First-principles data

YInB2O6 (#148) | DFT (r2SCAN) | highest phonon frequency: 1379 cm-1 | highest longitudinal phonon frequency at gamma: 1379 cm-1 | mean phonon frequency: 513 cm-1 | Debye temperature of the mean phonon frequency: 984 K | widest phonon gap: 283 cm-1 | zero point energy: 95.4 meV/atom
SrLa4Sb5 (Immm) | r2SCAN+rVV10 | mean Bader basin volume (Sr): 20.6 Å³ | mean Bader basin volume (La): 24.7 Å³ | mean Bader basin volume (Sb): 46.7 Å³
Zr3Cu (P4/mmm), at 300 K | DFT (r2SCAN) (remark: metallic, and in good metals electrons carry most of the heat; the lattice part leaves out scattering by electrons, so may be too high) | electronic thermal conductivity by Wiedemann Franz at 300 K: 16 W/(m K) | lattice thermal conductivity (a): 3.7 W/(m K) | lattice thermal conductivity (b): 3.7 W/(m K) | lattice thermal conductivity (c): 2.7 W/(m K)
Cu2TeBr (P4mm) | r2SCAN+rVV10 | field gradient Vzz (Br): 9.87 ×10²¹ V/m² | field gradient's asymmetry (Br): 0.00 | quadrupole coupling size (Br): 73.6 MHz | highest NQR line (Br): 36.8 MHz
Mn3CoMgO8 (#12) | r2SCAN+U | mean Bader charge (Mg): 1.77 e | mean Bader charge (Co): 1.46 e
GaGe2Bi (#122) | r2SCAN+rVV10 | absorption of a small sphere in water (400 to 700 nm): 9.0 μm²/μm³ | absorption of a small sphere in water (700 to 1350 nm): 4.4 μm²/μm³
C10H8Cl4O6Pb (#15), self-trapped electron | r2SCAN+rVV10 (remark: the carrier may be free) | trapping energy: 0.92 eV | level below conduction band: 1.90 eV | distortion energy: 0.98 eV
barium aluminum niobate (#225), at 600 kelvin | DFT (r2SCAN) | frequency below which heat is carried (50%): 78 cm-1 | frequency below which heat is carried (90%): 315 cm-1
LaMg4Ag (P-62m) | DFT (r2SCAN) | width of hyperbolic range: 0.00 eV | mean interband ε2 from 800 to 2500 nm: 41
MgKCl2F (#123) | DFT (r2SCAN) | field gradient Vzz (K): 0.53 ×10²¹ V/m² | field gradient's asymmetry (K): 0.00 | quadrupole coupling size (K): 0.779 MHz | highest NQR line (K): 0.390 MHz | field gradient Vzz (Mg): -3.28 ×10²¹ V/m² | field gradient's asymmetry (Mg): 0.00
IrSr4O6 (#167) | DFT (r2SCAN) | bulk modulus: 106 GPa
Zn2PtLa (#63) | DFT (r2SCAN) (remark: metallic, and in good metals electrons carry most of the heat) | bulk over shear modulus: 3.23 | longitudinal sound speed: 3.34 km/s | transverse sound speed: 1.56 km/s | mean sound speed: 1.76 km/s | Debye temperature: 193 K | minimum lattice thermal conductivity: 0.49 W/(m K)
Ga3PtLa2 (#69) | DFT (r2SCAN) | states at the Fermi level: 0.83 per eV per atom
Ca2PO4Cl (#57) | DFT (r2SCAN) | mean phonon frequency (Ca): 206 cm-1 | mean phonon frequency (P): 645 cm-1 | mean phonon frequency (O): 496 cm-1 | mean phonon frequency (Cl): 165 cm-1
CuNi3 (#123), (100)-oriented surface, top layer 2 Ni, then NiCu | DFT (r2SCAN) | work function: 4.3 eV
In8FeMn3Cu4O20 (#6) | r2SCAN+U | magnetic moment: 0.0 μB per atom